Holes trapped by the film itself in Al-O-N glass (42.9 at.% O and 14.3 at.% N, balance Al) (mean value for the sites sampled) was studied in DFT-HSE06 (remark: this method missed its lab check in oxides; a learned potential made the glass), where its vertical charge transition level above the VBM, charge +1 to 0 equals 2.72 eV and its vertical charge transition level below the CBM, charge +1 to 0 equals 1.85 eV.
Zr3Pd3Al2 (P63/mcm) was studied in DFT-r2SCAN, where its 4d-projected local density of states at the Fermi level per eV per zirconium atom equals 1.07, its 4d-projected local density of states at the Fermi level per eV per palladium atom equals 0.23 and its 3p-projected local density of states at the Fermi level per eV per aluminum atom equals 0.43.
Within DFT-PBEsol, La_Al (q = 0) in LaCuAlSi₂ (#119) (periodic cell with 25 atoms) is found to have a mean density of states in a window of roughly ±0.4 eV centred on EF of 0.408 states/eV per atom.
Within PET-OMAD-S (machine-learned potential), BaSr₅N₃H₃ (#157) is found to have a formation energy from the elements of -0.65 eV/atom.
MnRu₅Al₄ (#123) was studied in DFT-r2SCAN, where its mean density of states in a window of roughly ±0.2 eV centred on EF equals 0.625 states/eV per atom, its spin polarization near EF equals 17.70 % and its largest atomic spin magnetic moment equals 3.340 Bohr magnetons.
The B_Si-P_Si complex in 4H-carborundum (#186) was studied in DFT-HSE06, where its complex binding energy ((B_Si-P_Si) (q = 0) from B_Si (q = -1) + P_Si (q = +1), positive = bound) equals 0.50 eV.
Within G₀W₀@r²SCAN, with spin-orbit coupling where it matters, at 300 K, AgMg₂GaS₄ (#31) (start: r²SCAN, carriers: holes) is found to have a hole DOS effective mass (G0W0) of 6.94 m_e.
Within rVV10, Zr₂TiSnS₂Se₆ (#8) (1/1 SL) is found to have a mean atomic volume of 25.0 Å³ per atom.
Ba(SH)2 (P-3m1) was studied in r²SCAN+rVV10, where its EFG Vzz (Ba) equals 8.09 ×10²¹ V/m², its (Vxx − Vyy)/Vzz at the Ba site equals 0.00, its unsigned quadrupole coupling constant (QCC) of Ba equals 46.2 MHz, its position of the highest-frequency peak in the barium NQR spectrum equals 23.1 MHz, its EFG Vzz (H) equals 2.27 ×10²¹ V/m² and its (Vxx − Vyy)/Vzz at the H site equals 0.00.
Within DFT-r2SCAN, Nb migration by the vacancy mechanism in Ag (Fm-3m) (fcc, on Ag's site, paired with a vacancy of Ag) is found to have a migration energy (Em) for three-dimensional transport of 0.86 eV, a highest saddle-point energy for solute jumps of 0.86 eV, a diffusion activation energy of 1.72 eV, an energy of vacancy formation of 0.86 eV and a solute–vacancy pair binding energy (negative = repulsive) of 0.00 eV.
AlB₃SbAs₃ (#8) was studied in DFT-r2SCAN, where its theoretical density equals 4.912 g/cm³, its nearest-neighbor distance averaged over all atoms equals 2.160 Å, its cell length a equals 12.06 Å, its unit cell dimension b equals 3.625 Å, its c equals 6.362 Å and its β angle of the conventional unit cell equals 99.40 degrees.
Within DFT-r2SCAN, ScGa (Cmcm) is found to have a calculated E_gap of 0.00 eV.
Within DFT-r2SCAN, vanadium on a lattice site in metallic rhodium (#225) (3.7% V substitution) is found to have a mean density of states in a window of roughly ±0.4 eV centred on EF of 1.200 states/eV per atom.
Within DFT-r2SCAN, MgGaF6 (Fm-3m) is found to have a rigidity modulus of 28.7 GPa, a Young's modulus of elasticity of 77.0 GPa, a Poisson coefficient of 0.34, a theoretical density of 3.05 g/cm³, an incompressibility K of 81.0 GPa and a universal anisotropy index A^U of 4.9.
Within DFT-r2SCAN, MgZr4N5 (I4/m) is found to have a cell length a of 7.197 Å and a c of 4.539 Å.
CaCdC2O6 (R-3) was studied in MS1, where its directional harmonic mean hole mass ⟨1/mh*⟩⁻¹ equals 2.100 m_e.